DFT results

tetragonal ordered Mg0.5Hg0.5SnP2 (I-4, no. 82), lithium dopant on a mercury site by r²SCAN+rVV10 with HSE06 band edges => (0/-) defect level above the top of the valence band 0.03 eV, (0/-) defect level below the bottom of the conduction band 1.32 eV
monoclinic yttrium gallium oxide Y4Ga2O9 (P21/c, no. 14), vacancy on the gallium sublattice, atomic position 4e: 0.09, 0.67, 0.39 by HSE06 hybrid DFT (remark: further charges may be stable) => (3+/+) defect level above the top of the valence band 1.01 eV, (3+/+) defect level below the bottom of the conduction band 4.33 eV, (+/0) defect level above the top of the valence band 1.86 eV, (+/0) defect level below the bottom of the conduction band 3.48 eV, (0/-) defect level above the top of the valence band 1.89 eV, (0/-) defect level below the bottom of the conduction band 3.45 eV
α-Al2O3 (R-3c, no. 167), complex of a carbon dopant on an aluminum site and a vacancy on the aluminum sublattice by HSE06 hybrid DFT => (3+/2+) defect level above the top of the valence band 0.22 eV, (3+/2+) defect level below the bottom of the conduction band 7.89 eV, (2+/+) defect level above the top of the valence band 0.75 eV, (2+/+) defect level below the bottom of the conduction band 7.35 eV, (+/0) defect level above the top of the valence band 1.10 eV, (+/0) defect level below the bottom of the conduction band 7.00 eV
rhombohedral zinc indium gallium oxide ZnInGaO4 (R3m, no. 160), sodium dopant on a zinc site by HSE06 hybrid DFT (remark: further charges may be stable) => (+/0) defect level above the top of the valence band 0.24 eV, (+/0) defect level below the bottom of the conduction band 2.80 eV, (0/-) defect level above the top of the valence band 0.63 eV, (0/-) defect level below the bottom of the conduction band 2.41 eV
O0.6364La0.1818Si0.1818 glass, lithium in an interstitial position, average over sites by r2SCAN meta-GGA (remark: the same calculation in HSE06 failed its lab check; a learned potential made the glass) => (+/0) defect level above the top of the valence band 4.12 eV
Ag2CdSnSe2S2 (Fmm2), Li on Cd's site by r²SCAN+rVV10 with HSE06 band edges => (0/-) defect level above the top of the valence band 0.05 eV, (0/-) defect level below the bottom of the conduction band 0.86 eV
triclinic cesium lithium titanium oxide Cs3LiTi7O16 (P1, no. 1), vacancy on the oxygen sublattice, Wyckoff position 1a (0.15, 0.44, 0.23) by HSE06 hybrid DFT (remark: further charges may be stable) => (2+/+) defect level above the top of the valence band 3.62 eV, (2+/+) defect level below the bottom of the conduction band 0.94 eV
3C-SiC (F-43m), C on Si's site next to O on C's site by r2SCAN meta-GGA (remark: at or just beyond a band edge in HSE06) => (+/0) defect level above the top of the valence band 1.76 eV
orthorhombic CsN2H5 (Pnma, no. 62), copper in an interstitial position by HSE06 hybrid DFT => (+/-) defect level above the top of the valence band 3.70 eV
ScInS3 (Cmc21), Sn on In's site by HSE06 hybrid DFT => (+/-) defect level above the top of the valence band 1.74 eV, (+/-) defect level below the bottom of the conduction band 0.93 eV
gallium nitride GaN, antimony dopant on a gallium site by HSE06 hybrid DFT (remark: further charges may be stable) => (2+/+) defect level above the top of the valence band 2.69 eV, (2+/+) defect level below the bottom of the conduction band 0.51 eV, (+/0) defect level above the top of the valence band 2.80 eV, (+/0) defect level below the bottom of the conduction band 0.39 eV
corundum-type In2O3 (R-3c), interstitial In by r²SCAN with HSE06 band edges (remark: further charges may be stable) => (3+/2+) defect level above the top of the valence band 2.57 eV, (3+/2+) defect level below the bottom of the conduction band 0.17 eV, (2+/+) defect level above the top of the valence band 2.66 eV, (2+/+) defect level below the bottom of the conduction band 0.07 eV, (+/0) defect level above the top of the valence band 2.72 eV, (+/0) defect level below the bottom of the conduction band 0.02 eV
rhombohedral ordered Hg0.25Cd0.75Cl2 (R-3m, no. 166), vacancy on the cadmium sublattice by HSE06 hybrid DFT => (+/0) defect level above the top of the valence band 0.29 eV, (+/0) defect level below the bottom of the conduction band 3.49 eV, (0/2-) defect level above the top of the valence band 1.52 eV, (0/2-) defect level below the bottom of the conduction band 2.26 eV
Sr2ZrO4 (Pbam), interstitial O by r²SCAN with HSE06 band edges (remark: further charges may be stable) => (+/0) defect level above the top of the valence band 1.04 eV, (+/0) defect level below the bottom of the conduction band 4.07 eV, (0/2-) defect level above the top of the valence band 2.17 eV, (0/2-) defect level below the bottom of the conduction band 2.94 eV
cubic ordered Mg0.25Zn0.75Se (P-43m, no. 215), chromium dopant on a magnesium site by r²SCAN with HSE06 band edges => (2+/+) defect level above the top of the valence band 0.27 eV, (2+/+) defect level below the bottom of the conduction band 2.36 eV, (+/0) defect level above the top of the valence band 0.95 eV, (+/0) defect level below the bottom of the conduction band 1.68 eV, (0/-) defect level above the top of the valence band 2.22 eV, (0/-) defect level below the bottom of the conduction band 0.41 eV
PbCl2-type BaF2, oxygen dopant on a fluorine site, multiplicity 4, Wyckoff letter c, fractional position 0.36, 0.25, 0.43 by HSE06 hybrid DFT => (2+/+) defect level above the top of the valence band 1.21 eV, (2+/+) defect level below the bottom of the conduction band 7.91 eV, (+/0) defect level above the top of the valence band 1.80 eV, (+/0) defect level below the bottom of the conduction band 7.32 eV, (0/-) defect level above the top of the valence band 4.22 eV, (0/-) defect level below the bottom of the conduction band 4.90 eV
Ga5P3Se3 (Pmm2), Se vacancy, site 1b at 0 0.5 0.26 by r²SCAN with HSE06 band edges => (0/-) defect level above the top of the valence band 0.97 eV, (0/-) defect level below the bottom of the conduction band 0.62 eV, (-/2-) defect level above the top of the valence band 1.42 eV, (-/2-) defect level below the bottom of the conduction band 0.17 eV
rhombohedral barium zirconium oxide BaZrO3 (R-3c, no. 167), vacancy on the oxygen sublattice by DD-RSH-CAM (remark: further charges may be stable) => (2+/+) defect level above the top of the valence band 3.95 eV, (2+/+) defect level below the bottom of the conduction band 1.88 eV, (+/0) defect level above the top of the valence band 4.97 eV, (+/0) defect level below the bottom of the conduction band 0.86 eV
orthorhombic AlZn2O2N (Cmc21, no. 36), vacancy on the aluminum sublattice by r²SCAN with HSE06 band edges (remark: further charges may be stable) => (+/-) defect level above the top of the valence band 1.79 eV, (+/-) defect level below the bottom of the conduction band 1.52 eV, (-/2-) defect level above the top of the valence band 3.03 eV, (-/2-) defect level below the bottom of the conduction band 0.28 eV
hexagonal BaZnBO3F (P-6, no. 174), silicon dopant on a boron site by r²SCAN with HSE06 band edges => (+/0) defect level above the top of the valence band 3.07 eV, (+/0) defect level below the bottom of the conduction band 2.40 eV, (0/-) defect level above the top of the valence band 3.94 eV, (0/-) defect level below the bottom of the conduction band 1.53 eV
orthorhombic strontium calcium phosphide Sr2CaP2 (Ibam, no. 72), chromium dopant on a calcium site by r²SCAN+rVV10 with HSE06 band edges => (2+/+) defect level above the top of the valence band 0.31 eV, (2+/+) defect level below the bottom of the conduction band 1.65 eV, (+/0) defect level above the top of the valence band 0.73 eV, (+/0) defect level below the bottom of the conduction band 1.23 eV, (0/-) defect level above the top of the valence band 1.15 eV, (0/-) defect level below the bottom of the conduction band 0.81 eV
BiIrSe (P213), N on Se's site by r²SCAN with HSE06 band edges => (3+/+) defect level above the top of the valence band 0.21 eV, (3+/+) defect level below the bottom of the conduction band 0.96 eV, (+/0) defect level above the top of the valence band 0.56 eV, (+/0) defect level below the bottom of the conduction band 0.62 eV, (0/-) defect level above the top of the valence band 0.66 eV, (0/-) defect level below the bottom of the conduction band 0.52 eV
Zn3O(SO4)2 (P21/m), O vacancy, site 2e at 0.98 0.25 0.51 by HSE06 hybrid DFT (remark: further charges may be stable) => (2+/0) defect level above the top of the valence band 1.90 eV, (2+/0) defect level below the bottom of the conduction band 3.72 eV
alpha-quartz GeO2 (P3121, no. 152), complex of an aluminum dopant on a germanium site and a vacancy on the oxygen sublattice by r2SCAN meta-GGA => (+/0) defect level above the top of the valence band 2.50 eV, (0/-) defect level above the top of the valence band 2.75 eV